DFT results

GaAl2B2P5 (Cm), +3% uniaxial strain along [010]
functional: DFT (PBEsol)
lowest optical phonon at the zone centre (negative if imaginary): 101.2 cm⁻¹

Sc2NS (P6_3/mmc)
functional: r2SCAN meta-GGA
interband ε2 (3 eV): 4.5
interband ε2 (5 eV): 7.0

MgCaK2As2 (P-4m2)
functional: PET-OMat-S (machine-learned potential)
volume: 30.5 Å³/atom

RuLaCs2O6 (Fm-3m)
functional: DFT (PBEsol)
Poisson's ratio (Hill average): 0.305
longitudinal speed of sound in a polycrystal: 5.349 km/s
transverse speed of sound in a polycrystal: 2.832 km/s
elastic Debye temperature: 374.8 K

Ag3In(PO4)2 (C2/m)
functional: GW (G0W0@r2SCAN)
computed least direct gap: 3.89 eV
quasiparticle weight at valence top: 0.78
quasiparticle weight at conduction bottom: 0.83
computed band gap with spin-orbit coupling: 3.53 eV
computed least direct gap with spin-orbit coupling: 3.85 eV

CdHg3S4 (I-42m)
functional: r2SCAN+rVV10
volume: 25.4 Å³/atom

CdZnBeTe3 (Cc)
functional: HISS
hole mass (harmonic mean over directions): 0.333 m_e
shear modulus (Hill average): 26.61 GPa
Young's modulus (Hill average): 68.11 GPa
highest zone-centre vibration of the computed cell: 452.0 cm⁻¹
energy of mixing from BeCd2Te3 and BeZn2Te3 in the Cc structure: 3.468 meV/atom
Poisson's ratio (Hill average): 0.280

AgErTe2 (P3m1), temperature: 300
functional: Boltzmann equation in the hybrid HSE06
mean lattice thermal conductivity at 300 K by the Boltzmann equation in HSE06: 0.98 W/(m K)
lattice thermal conductivity in its worst direction at 300 K by the Boltzmann equation in HSE06: 0.73 W/(m K)
ratio of the best direction's lattice thermal conductivity to the worst's at 300 K by the Boltzmann equation in HSE06: 1.50
mean width of the phonons, as a share of their frequency, at 300 K by the Boltzmann equation in HSE06: 6.30 %
share of the lattice thermal conductivity that is tunnelling between modes at 300 K by the Boltzmann equation in HSE06: 12.00 %

TlYAs2O8 (I-4m2)
functional: r2SCAN meta-GGA
mean Bader basin volume (Tl): 14.3 Å³
mean Bader basin volume (Y): 11.8 Å³
mean Bader basin volume (As): 7.8 Å³
mean Bader basin volume (O): 14.5 Å³

Pd2BaPSb (Fmmm)
functional: r2SCAN+SOC
density of states within about 0.4 eV of the Fermi level: 0.410 states/eV per atom

Pb5Mg2Se2Te5 (R3m)
functional: SevenNet-0 (machine-learned potential)
remark: without LO-TO splitting
top optical phonon: 240 cm-1

barium cobalt arsenate (BaCo2(AsO4)2) (R-3), neutral arsenic vacancy (V_As), As-rich
functional: r2SCAN+U
change of net moment: 3 μB

PuSr2K3O6 (C2/m)
functional: r2SCAN+U
mean Bader basin volume (K): 19.7 Å³
mean Bader basin volume (Sr): 17.2 Å³
mean Bader basin volume (Pu): 15.1 Å³
mean Bader basin volume (O): 16.8 Å³

KHg2O2I (P6222)
functional: r2SCAN+rVV10
mean Bader charge (K): 0.85 e
mean Bader charge (Hg): 0.87 e
mean Bader charge (O): -1.00 e
mean Bader charge (I): -0.58 e

AlTi4N3(0001)/BAsO4(100)
functional: r2SCAN+rVV10
shortest distance across: 1.91 Å
interface dipole: -1.71 eV

ZnWO4 (P2/c)
functional: r2SCAN meta-GGA
rms displacement along one axis (O, 0 K): 5.4 pm
rms displacement along one axis (O, 300 K): 8.3 pm
rms displacement along one axis (Zn, 0 K): 4.2 pm
rms displacement along one axis (Zn, 300 K): 8.5 pm
rms displacement along one axis (W, 0 K): 2.8 pm
rms displacement along one axis (W, 300 K): 6.9 pm

Mn3O2F4 (C2)
functional: HSE06 hybrid DFT
computed gap of one spin: 5.97 eV

Sr3Ge2N2 (P2_1/m), n-type conduction
functional: r2SCAN with spin–orbit coupling
remark: The undoped crystal's own electrons and holes change the coefficient by 10 μV/K or more up to 10²¹ per cm³ at 300 K, up to 10²¹ at 600 K and up to 10²¹ at 900 K, and the second set's often at heavier doping and lower temperature too. Those values hang on the overlap, and on giving electrons and holes the same relaxation time. r2SCAN can close a real gap. HSE06 gives these bands no gap
highest power factor over relaxation time (300 K): 0.12 ×10¹⁰ W/(m K² s)
highest power factor over relaxation time (600 K): 0.51 ×10¹⁰ W/(m K² s)
highest power factor over relaxation time (900 K): 1.3 ×10¹⁰ W/(m K² s)

CrAgO2F2 (P2_1/m), at 300 K
functional: r2SCAN+U
lattice thermal conductivity: 2.1 W/(m K)
isotopically pure lattice thermal conductivity: 2.1 W/(m K)
lattice thermal conductivity in 100 nm grains: 1.9 W/(m K)
lattice thermal diffusivity: 0.76 mm²/s
isochoric heat capacity: 2.71 MJ/(m³ K)
heat capacity weighted anharmonic linewidth percent of frequency: 7.0

Fe2TaHf (P4/mmm)
functional: r2SCAN meta-GGA
plasma frequency: 3.72 eV
rms Fermi velocity: 3.68 ×10⁵ m/s
resistivity times mean free path: 13.9 ×10⁻¹⁶ Ω m²
lowest plasma frequency: 3.66 eV
highest plasma frequency: 3.75 eV
resistivity times mean free path along best axis: 13.7 ×10⁻¹⁶ Ω m²

NiCd2TeO6 (P2_1/c)
functional: r2SCAN+U
electrons per atom (filled shells, Cd 4d): 9.9
band centre from the valence band top (filled shells, Cd 4d): -6.37 eV
electrons per atom (filled shells, Ni 3d): 8.2
band centre from the valence band top (filled shells, Ni 3d): -2.60 eV
electrons per atom (filled shells, Te 5s): 0.7
band centre from the valence band top (filled shells, Te 5s): -9.70 eV

C16H12Cl2HgN4O2 (P-1)
functional: r2SCAN+rVV10 shifted to the HSE06 gap
refractive index at long wavelengths: 1.92
electronic permittivity: 3.69
refractive index at 589 nm: 2.01
birefringence at long wavelengths: 0.583
birefringence at 589 nm: 0.722
Abbe number: 12

MoNb4Ti4 (I4/mmm)
functional: r2SCAN meta-GGA
energy of formation: 0.02 eV/atom

AgCu8Mg3 (P3m1)
functional: r2SCAN meta-GGA
nearest neighbours (Cu–Cu): 2.42 Å
nearest neighbours (Mg–Cu): 2.80 Å
nearest neighbours (Cu–Ag): 2.83 Å